Computed values

Formula	Space group	Functional	Volume of the unit cell (32 atoms) [Å³]
MgZr2O5	Cmcm	r2SCAN	430.7